Calculated properties

- La2MgZn6 (P-3m1, #164): r²SCAN distance to the convex hull 74 meV atom⁻¹, E_coh per atom 2.33 eV atom⁻¹, density of states at the Fermi level 0.67 per eV per atom, bare electronic specific heat coefficient γ 14.31 mJ/(mol K²), density 6.23 g/cm3
- Co2Ni8Ge (C2/m, #12): r²SCAN distance to the convex hull 41 meV atom⁻¹, E_coh per atom 4.65 eV atom⁻¹, density of states at the Fermi level 0.93 per eV per atom, bare electronic specific heat coefficient γ 24.0 mJ/(mol K²), density 9.25 g/cm3
- Ti6PtZn5 (Cmmm, #65): r²SCAN distance to the convex hull 35 meV atom⁻¹, E_coh per atom 3.81 eV atom⁻¹, density of states at the Fermi level 0.55 per eV per atom, bare electronic specific heat coefficient γ 15.6 mJ/(mol K²), density 7.28 g/cm3, formation energy per atom including spin-orbit coupling -0.386 eV atom⁻¹
- CuGa3As2Te2 (P-4m2, #115): r2SCAN, harmonic, at constant volume harmonic vibrational heat capacity at 298 K calculated with r2SCAN 188.8 J/(mol K)